Simulation summary

crystal & symmetry & case & measured & functional & remark & result \\
\hline
Ag5Y4La & P4/mmm & - & - & DFT (r2SCAN) & metallic, and in good metals electrons carry most of the heat & bulk-to-shear modulus ratio 2.49; longitudinal speed of sound 3.87 km s⁻¹; transverse speed of sound 1.98 km s⁻¹; average acoustic velocity 2.22 km s⁻¹; Debye temperature 227 K; minimum lattice thermal conductivity 0.52 W m-1 K-1 \\
In2GeS4 & Pnma & - & - & DFT (r2SCAN) & - & energy above hull (E_hull) 43 meV/atom; cohesive energy of the solid 3.52 eV per atom; crystal density 4.50 g/cm³ \\
CuAs3O8 & C2/m & - & - & r²SCAN+SOC & - & r2SCAN band gap with spin-orbit coupling 0.12 eV \\
Au2Ir3La6 & C2/m & - & - & DFT (r2SCAN) & - & reflectance trough wavelength 470 nm; reflectance R(λ_dip) 33 % \\
La2NiSiI2 & P3m1 & - & - & r²SCAN+rVV10 & - & volume 30.2 A^3/atom \\
Y2AsTe & R-3m & - & - & DFT (PBEsol) & - & bulk elastic modulus 74 GPa \\
GaPdYb & Pnma & - & - & DFT (r2SCAN) & - & lightness (L*) 81; CIELAB red-green coordinate a* -1; CIELAB yellow-blue coordinate b* 5; CIELAB chroma C* 5 \\
Ga4RhRu3 & Pmmm & - & - & DFT (r2SCAN) & - & plasma frequency ωp 5.96 eV; root mean square (RMS) electron velocity on the Fermi surface 4.87 ×10⁵ m/s; λ × ρ0 8.77 ×10⁻¹⁶ Ω m²; minimum unscreened plasma frequency 5.10 eV; highest plasma frequency ωp in any direction 6.50 eV; product of bulk resistivity and mean free path (ρ0λ) along the optimal axis 6.36 ×10⁻¹⁶ Ω m² \\
ZrCoTlS3 & P21/m & - & - & DFT (r2SCAN) & - & largest sphere-integrated spin magnetic moment 1.75 μ_B \\
MnCl3 & P-1 & - & - & r²SCAN+U+rVV10 shifted to the HSE06 gap & - & refractive index extrapolated to infinite wavelength 2.10; electronic contribution to the dielectric constant 4.42; n(589 nm) 2.36; zero-frequency electronic birefringence Δn(0) 0.487; birefringence at 589 nm 0.768; threshold energy for direct absorption of 1 per micrometer 2.24 eV \\
Al2BiSb & I-42d & - & - & HSE06+SOC & - & S (undoped, 600 K) -446 μV K⁻¹; S (undoped, 900 K) -272 μV K⁻¹ \\
Sn3Sr7N2 & Cmmm & - & - & DFT (r2SCAN) & - & Im ε_inter at ħω = 0.5 eV 6.3; Im ε_inter at ħω = 0.75 eV 5.2; Im ε_inter at ħω = 1 eV 5.5; Im ε_inter at ħω = 1.25 eV 8.4; Im ε_inter at ħω = 1.5 eV 15; Im ε_inter at ħω = 2 eV 11 \\
monoclinic SiP2O7 & P21/c & - & - & DFT (r2SCAN) & - & one-dimensional rms displacement of Si atoms at 0 K 0.040 Å; one-dimensional rms displacement of P atoms at 0 K 0.036 Å; one-dimensional rms displacement of O atoms at 0 K 0.053 Å \\
Ni2MnCa2 & C2/m & - & - & DFT (r2SCAN) & - & plasma frequency ωp 2.93 eV; root mean square (RMS) electron velocity on the Fermi surface 3.65 ×10⁵ m/s; λ × ρ0 23.1 ×10⁻¹⁶ Ω m²; minimum unscreened plasma frequency 2.25 eV; highest plasma frequency ωp in any direction 3.62 eV; product of bulk resistivity and mean free path (ρ0λ) along the optimal axis 17.1 ×10⁻¹⁶ Ω m² \\
P42/mnm RuO2 (110) on P-4m2 InGaAs2 (100) [zincblende (110)] & - & - & - & r²SCAN+rVV10 with HSE06 band edges & this method failed a lab check: a barrier's change between two metals on one substrate & electron Schottky barrier 0.265 eV; hole Schottky barrier 0.294 eV \\
InTi4SiC2 & P-6m2 & - & - & mBEEF & doubtful: it includes the strain energy of another functional's geometry & formation energy from the elements -0.79 eV per atom \\
Zn2SrF6 & P-31m & - & - & DFT (PBEsol) & without LO-TO splitting & highest-frequency Γ mode without LO–TO splitting 438 cm⁻¹ \\
Fe2SrBa2O6 & I4/mmm & temperature: 600 K & - & r²SCAN+U & - & phonon frequency below which 50% of the heat is carried 57 cm⁻¹; phonon frequency below which 90% of the heat is carried 315 cm⁻¹ \\
Al3NiZr2 & R-3m & - & - & DFT (r2SCAN) & The state that began with all its spins parallel has moments of quite other sizes, and lies 10 meV per spin above this order in r2SCAN, which is far less than in the model. So its spins don't follow the model, and none of these values can be relied on & TN 263 K; magnetic transition temperature (MFA) 329 K; spin-wave bandwidth 492 meV \\
BiClTe on MoS2 & - & - & - & r²SCAN+rVV10 with HSE06 band edges & this method failed a lab check: barrier for holes & VBO (MoS2 relative to BiClTe) -0.245 eV \\
RbI2Br & Cm & - & - & hybrid DFT (HSE06) & - & calculated minimum direct energy gap 2.87 eV; calculated band gap with SOC 2.18 eV; calculated Eg^dir (with SOC) 2.63 eV \\
2H-WS2 & P63/mmc & Ni in an interstitial position (Ni_{i}) & - & hybrid DFT (HSE06) & further charges may be stable & ZPL (e⁻ capture at q = +1) 1.14 eV; relaxation energy for electron capture in charge state +1 0.16 eV; average phonon energy for electron capture in charge state +1 38 meV; lower bound on the Huang–Rhys factor S for electron capture in charge state +1 4.1; classical NMP barrier (e⁻ capture, initial charge state +1) 1.55 eV; emission maximum assuming radiative electron capture by a center of charge +1 0.98 eV \\
SmTl9Te6 & I4/m & - & - & r²SCAN+rVV10 & - & shortest Sm–Te distance 3.13 Å; shortest Tl–Te distance 3.20 Å \\
Dy3Ga5O12 & Ia-3d & - & a = 12.32 Å (garnet) & DFT (r2SCAN) & - & cell length a 12.267 Å \\